DFT results

At the r2SCAN level, LiNd$_2$IrO$_6$ (P2$_1$/c) shows a mean Bader basin volume V$_{Bader}$ of Li of 2.9 Å3, a mean Bader basin volume V$_{Bader}$ of Nd of 15.8 Å3, a mean Bader basin volume V$_{Bader}$ of Ir of 11.0 Å3 and a mean Bader basin volume V$_{Bader}$ of O of 12.5 Å3.

At the r2SCAN level, Zn$_2$GaF$_7$ (P$\bar{1}$) shows an energy relative to the most stable decomposition products of 21 meV per atom.